Simulation summary

Crystal	Space group	Functional	Result
ISbSe	P21/m, #11	r²SCAN+rVV10	hole effective mass at 3° from [101] 0.72 m0; effective hole mass parallel to b 1.1 m0; hole effective mass at 7° from [10−1] 2.2 m0
LiO3SrTl	P21/m, #11	r²SCAN	hole effective mass along [101] 1.7 m0; effective hole mass parallel to b 3.5 m0; hole effective mass along [10−1] 6.4 m0
C8H14N2O5	Cc, #9	r²SCAN+rVV10	hole effective mass at 17° from [101] 1.7 m0; hole effective mass at 18° from [10−1] 3.5 m0
Cl6Pb4Se	Cm, #8	r²SCAN+rVV10	effective hole mass parallel to b 1.8 m0; m* of holes at 8° from the c-axis 2.4 m0; mh* (8° from a*) 10 m0
CsLiS3Th	Cmcm, #63	r²SCAN+rVV10	hole effective mass along the a axis 1.4 m0; effective hole mass parallel to b 2.4 m0; mh* along c 2.7 m0
Cl9Cs2KMn3	R3m, #160	r²SCAN+U+rVV10	m* of holes parallel to the (001) plane 5.2 m0
Br6GePmTl	P312, #149	r²SCAN+rVV10	m* of holes parallel to the (001) plane 1.2 m0; mh* along c 2.1 m0
ordered Mg0.25Hg0.5Cd0.25Se	I-42m, #121	r²SCAN+rVV10	m* of holes parallel to the (001) plane 0.74 m0; mh* along c 0.83 m0
HfPu3S8Tl3	R-3m, #166	r²SCAN+rVV10	m* of holes parallel to the (001) plane 2.9 m0
C6H16Ag2Br4N2	P21/c, #14	r²SCAN+rVV10	effective hole mass parallel to b 2.5 m0; m* of holes at 3° from the c-axis 4.0 m0; mh* (3° from a*) 46 m0
trirutile CoO6Sb2	-	r²SCAN+U	m* of holes parallel to the (001) plane 13 m0; mh* along c 23 m0
GaPo2Rb	I4/mcm, #140	r²SCAN+rVV10	m* of holes parallel to the (001) plane 0.59 m0; mh* along c 0.82 m0
NaTlFeBr5	C2/c	r²SCAN+U+rVV10	effective hole mass parallel to b 10 m0; mh* (16° from a*) 12 m0; m* of holes at 16° from the c-axis 21 m0
GdI6KRb2	C2, #5	r²SCAN+rVV10	hole effective mass at 8 degrees from the direction perpendicular to the ab plane 0.88 m0; mh* (8° from a) 4.2 m0; effective hole mass parallel to b 4.9 m0
Na5O5Ru	C2/m, #12	r²SCAN	hole effective mass at 3 degrees from the direction perpendicular to the ab plane 5.0 m0; mh* (3° from a) 14 m0; effective hole mass parallel to b 29 m0
NaSbH2Cl8	C2/m	r²SCAN+rVV10	effective hole mass parallel to b 4.3 m0; hole effective mass along [101] 6.9 m0; hole effective mass at 15° from [10−1] 8.7 m0